Simulation summary

PBEsol run on OsBaF6 (space group R-3) finished: total magnetization per formula unit = 2.0 Bohr magnetons
r2SCAN+U run on CrF3 (space group R-3c) (remark: in its own antiferromagnetic order) finished: total magnetization per formula unit = 0.00 Bohr magnetons
r²SCAN run on Ba8ScHf3Ta4O24 (space group Pm-3m) finished: total magnetization per formula unit = 0.00 Bohr magnetons
PBEsol run on CoRh4Ni2Cu (space group P4mm) (remark: another spin order may be lower) finished: total magnetization per formula unit = 1.95 Bohr magnetons
r²SCAN run on Ti2TaC3 (space group P4/nmm) finished: total magnetization per formula unit = 0.00 Bohr magnetons
r²SCAN run on Ni4Co4Pt5Fe3Pd4 (space group I4mm) (remark: another spin order may be lower) finished: total magnetization per formula unit = 22.37 Bohr magnetons
r2SCAN+rVV10 run on Sn2Nb2O7 (space group Cc) finished: total magnetization per formula unit = 0.00 Bohr magnetons
r²SCAN run on SiO2 (space group Pm) finished: total magnetization per formula unit = 0.00 Bohr magnetons
r²SCAN run on ZnCuAs2O7 (space group P21/c) finished: total magnetization per formula unit = 0.00 Bohr magnetons
r²SCAN run on Pt2Pa3P3 (space group R3m) finished: total magnetization per formula unit = 0.00 Bohr magnetons
r²SCAN run on NiAs2O6 (space group P-31m) finished: total magnetization per formula unit = 0.00 Bohr magnetons
r²SCAN run on ZnBe3Te4 (space group I-42m) finished: total magnetization per formula unit = 0.00 Bohr magnetons
r2SCAN+U run on Mo2FeO4 (space group I41/amd) (remark: the magnetic order is undecided) finished: total magnetization per formula unit = 0.00 Bohr magnetons
PBEsol run on Ni10PtFe (space group C2/m) (remark: another spin order may be lower) finished: total magnetization per formula unit = 9.49 Bohr magnetons
HSE06 run on Mo2YCsO8 (space group P2/c) finished: total magnetization per formula unit = 0.00 Bohr magnetons
r²SCAN run on Mn12Mo12C5 (space group F-43m) finished: total magnetization per formula unit = 13.01 Bohr magnetons
HSE06+D3 run on SnGe4Te4Se (space group R3m) finished: total magnetization per formula unit = 0.00 Bohr magnetons
r²SCAN run on Ni2LiCs3O4 (space group I4/mmm) finished: total magnetization per formula unit = 0.00 Bohr magnetons
r²SCAN run on In2ZnSr4 (space group R-3m) finished: total magnetization per formula unit = 1.38 Bohr magnetons
r2SCAN+rVV10 run on YbRbS2 (space group R-3m) finished: total magnetization per formula unit = 0.00 Bohr magnetons
r2SCAN+rVV10 run on Ru6Ti6AsP5 (space group P-62m) finished: total magnetization per formula unit = 0.00 Bohr magnetons
r²SCAN run on Cs2S2O7 (space group Cm) finished: total magnetization per formula unit = 0.00 Bohr magnetons
PBEsol run on Y2DySi6 (space group R-3m) (remark: another spin order may be lower) finished: total magnetization per formula unit = 4.31 Bohr magnetons
r²SCAN run on W4Hg3S8 (space group R3m) finished: total magnetization per formula unit = 0.00 Bohr magnetons
PBEsol run on Co4CrMn3Ge4 (space group C2/m) (remark: another spin order may be lower) finished: total magnetization per formula unit = 11.09 Bohr magnetons
r²SCAN run on PdV2 (space group P4/nmm) finished: total magnetization per formula unit = 0.00 Bohr magnetons
r²SCAN run on Al4Ni7Y (space group P4/mmm) finished: total magnetization per formula unit = 0.00 Bohr magnetons
r²SCAN run on PbIrRbH6 (space group R3m) finished: total magnetization per formula unit = 0.00 Bohr magnetons
r²SCAN run on MnNi2Ga (space group Fm-3m) finished: total magnetization per formula unit = 4.73 Bohr magnetons
PBE run on Ga2Sc (space group Imma) finished: total magnetization per formula unit = 0.00 Bohr magnetons
r²SCAN run on V2RuO6 (space group P21) finished: total magnetization per formula unit = 0.00 Bohr magnetons
r²SCAN run on Ru34AlO2 (space group R-3m) finished: total magnetization per formula unit = 0.00 Bohr magnetons